DFT results

Ca-La-Ir compound Ca<sub>3</sub>LaIr (C2/m), (11-1) face, Ca-terminated, with Ca and CaLa beneath; r2SCAN; direction-averaged surface stress (tensile positive) 0.3 N/m
hafnium silicide Hf<sub>2</sub>Si (I4/mcm); r2SCAN; bulk modulus K 148 GPa
RbK(BF4)2 (R-3m); r2SCAN; mean Bader atomic volume of rubidium 26.6 Å³; mean Bader atomic volume of potassium 18.3 Å³; mean Bader atomic volume of boron 1.0 Å³; mean Bader atomic volume of fluorine 15.7 Å³
Sr-Pt-Au compound Sr<sub>5</sub>Pt<sub>2</sub>Au (I4/mcm); r2SCAN; electronic DOS at the Fermi energy 0.58 per eV per atom
Ba<sub>3</sub>Pb<sub>2</sub>(BO<sub>3</sub>)<sub>3</sub>Br (C222<sub>1</sub>); r2SCAN; G-modulus 24.4 GPa; E-modulus 63.3 GPa; Poisson's coefficient ν 0.30; mass density 5.90 g/cm^3; bulk modulus 52.3 GPa; elastic anisotropy (universal index) 0.14
Y-Ni-Al compound YNi<sub>3</sub>Al<sub>2</sub> (P6/mmm); r2SCAN; imaginary part of the interband dielectric function at 3 eV 9.9; imaginary part of the interband dielectric function at 5 eV 6.5
MgCuAgGeO4 (I-4); r2SCAN; D(E) averaged from about 0.4 eV below to about 0.4 eV above E<sub>F</sub> 0.598 states/eV per atom
lanthanum manganese oxide LaMnO<sub>3</sub> (C2/c); r²SCAN+U; spontaneous magnetization 0.77 T; spin polarisation at the Fermi level 100 %
Cu2MgSiTe3S (Cm); HSE06; computed minimum vertical gap between the valence and conduction bands 1.75 eV; computed band gap with SOC 1.60 eV
ordered Pd<sub>4</sub>Te<sub>0.5</sub>S<sub>0.5</sub> (P-4), under biaxial strain of -2.4% in the (001) plane, other dimensions fixed; r²SCAN+SOC; D(E) averaged from about 0.2 eV below to about 0.2 eV above E<sub>F</sub> 0.427 states/eV per atom; strain energy per atom 19.84 meV per atom; direction-averaged in-plane stress σ<sub>ip</sub> (positive for tension) -8.839 GPa
Ba<sub>8</sub>RhAs<sub>3</sub>I<sub>4</sub> (R-3m); r²SCAN+rVV10; principal component of the electric field gradient at the rhodium site -0.67 ×10²¹ V/m²; η<sub>Q</sub>(Rh) 0.00; principal component of the electric field gradient at the arsenic site 3.54 ×10²¹ V/m²; η<sub>Q</sub>(As) 0.23; As quadrupolar coupling constant C<sub>Q</sub> (absolute value) 26.6 MHz; max. NQR freq. (As) 13.4 MHz
lanthanum scandium silicide LaSc<sub>4</sub>Si<sub>4</sub> (P2<sub>1</sub>2<sub>1</sub>2<sub>1</sub>); r2SCAN; cell volume per atom 20.7 Å3/atom
lanthanum copper selenide LaCuSe<sub>2</sub> (P2<sub>1</sub>/c), magnesium at the copper position (MgCu); HSE06 (remark: further charges may be stable); donor level (0/+1) above E<sub>v</sub> 1.71 eV; donor level (0/+1) below E<sub>c</sub> 0.02 eV
amorphous ZrYO<sub>x</sub>N<sub>y</sub> (Zr:Y = 64:36, O:N = 80:20); r²SCAN+rVV10 (remark: a learned potential made the glass); c<sub>v</sub> (harmonic, 100 K) 0.179 kJ/(kg K); c<sub>v</sub> (harmonic, 150 K) 0.277 kJ/(kg K); c<sub>v</sub> (harmonic, 200 K) 0.351 kJ/(kg K); c<sub>v</sub> (harmonic, 250 K) 0.404 kJ/(kg K); c<sub>v</sub> (harmonic, 300 K) 0.442 kJ/(kg K); c<sub>v</sub> (harmonic, 400 K) 0.489 kJ/(kg K)
scandium chromium iodide ScCrI<sub>6</sub> (P-31m); r²SCAN+U+rVV10; cell volume per atom 37.3 Å3/atom
Cu<sub>2</sub>ZnSnSeS<sub>3</sub> (P1), 300 K; r2SCAN; phonon thermal conductivity 7.9 W/(m·K); isotopically pure lattice thermal conductivity 8.0 W/(m·K); phonon thermal conductivity for a grain size of 100 nm 3.1 W/(m·K); lattice thermal diffusivity α<sub>L</sub> 4.2 mm²/s; C<sub>V</sub> per unit volume 1.86 MJ/(m³ K); heat-capacity-weighted relative anharmonic linewidth (% of phonon frequency) 2.4